Calculations on pyrite-type PdSb2 with DFT-PBEsol (remark: without LO-TO splitting) yield a highest Γ-point phonon frequency of 197 cm^-1.
With DFT (LDA), we obtain for GeMgN2 [I-42d] a Debye temperature ΘD from the average sound velocity of 629.5 K.